First-principles data

Compound	Symmetry	Theory	Result
SnY$_{2}$Si$_{2}$	P4/mbm	DFT-r2SCAN	interband imaginary permittivity ε″ at 0.5 eV 64; interband imaginary permittivity ε″ at 0.75 eV 43; interband imaginary permittivity ε″ at 1 eV 37; interband imaginary permittivity ε″ at 1.25 eV 40; interband imaginary permittivity ε″ at 1.5 eV 32; interband imaginary permittivity ε″ at 2 eV 25
Bi$_{2}$Mg	Cmcm	r2SCAN+rVV10	interband imaginary permittivity ε″ at 3 eV 9.3; interband imaginary permittivity ε″ at 5 eV 5.9
Sc2PdGa	Pmma	DFT-r2SCAN	interband imaginary permittivity ε″ at 0.5 eV 51; interband imaginary permittivity ε″ at 0.75 eV 30; interband imaginary permittivity ε″ at 1 eV 21; interband imaginary permittivity ε″ at 1.25 eV 19; interband imaginary permittivity ε″ at 1.5 eV 20; interband imaginary permittivity ε″ at 2 eV 17
In$_{2}$Mg$_{7}$Ba$_{3}$	P2/m	DFT-r2SCAN	interband imaginary permittivity ε″ at 0.5 eV 54; interband imaginary permittivity ε″ at 0.75 eV 42; interband imaginary permittivity ε″ at 1 eV 31; interband imaginary permittivity ε″ at 1.25 eV 24; interband imaginary permittivity ε″ at 1.5 eV 19; interband imaginary permittivity ε″ at 2 eV 15